We ran r2SCAN meta-GGA on FeS (space group P321) and found that its maximum altermagnetic spin splitting is 0.60 eV, its mean altermagnetic spin-splitting energy ⟨ΔE⟩ is 0.059 eV and its stabilization energy of the best altermagnetic state over the best non-altermagnetic state is 68.0 meV per magnetic atom.

When tetragonal MgRuVO$_6$ (space group P-42$_1$m, No. 113) is calculated with r2SCAN meta-GGA, the maximum altermagnetic spin splitting is 0.32 eV, the mean altermagnetic spin-splitting energy ⟨ΔE⟩ is 0.079 eV and the stabilization energy of the best altermagnetic state over the best non-altermagnetic state is -1.1 meV per magnetic atom.

When tetragonal Mg$_4$Co$_2$PtO$_8$ (space group I4/mmm, No. 139) is calculated with r2SCAN+U, the maximum altermagnetic spin splitting is 0.36 eV, the mean altermagnetic spin-splitting energy ⟨ΔE⟩ is 0.051 eV and the stabilization energy of the best altermagnetic state over the best non-altermagnetic state is 22.8 meV per magnetic atom.

When tetragonal MnFeTaO$_6$ (space group P-42$_1$m, No. 113) is calculated with r2SCAN meta-GGA, the maximum altermagnetic spin splitting is 0.58 eV and the mean altermagnetic spin-splitting energy ⟨ΔE⟩ is 0.123 eV.

When TlCuCl2F (space group Cmme) is calculated with r2SCAN+rVV10, the maximum altermagnetic spin splitting is 0.37 eV, the mean altermagnetic spin-splitting energy ⟨ΔE⟩ is 0.062 eV and the stabilization energy of the best altermagnetic state over the best non-altermagnetic state is -0.1 meV per magnetic atom.

We ran r2SCAN+U on tetragonal FeOsO$_4$ (space group I4$_1$md, No. 109) and found that its maximum altermagnetic spin splitting is 0.78 eV, its mean altermagnetic spin-splitting energy ⟨ΔE⟩ is 0.180 eV and its stabilization energy of the best altermagnetic state over the best non-altermagnetic state is 81.3 meV per magnetic atom.

We ran r2SCAN+U on orthorhombic LiFeO$_2$ (lithium iron dioxide) (space group Pnnm, No. 58) and found that its maximum altermagnetic spin splitting is 0.62 eV, its mean altermagnetic spin-splitting energy ⟨ΔE⟩ is 0.135 eV and its stabilization energy of the best altermagnetic state over the best non-altermagnetic state is 84.5 meV per magnetic atom.

We ran r2SCAN+U on tetragonal FeO (iron monoxide) (space group I4$_1$/acd, No. 142) and found that its maximum altermagnetic spin splitting is 0.15 eV and its stabilization energy of the best altermagnetic state over the best non-altermagnetic state is 19.2 meV per magnetic atom.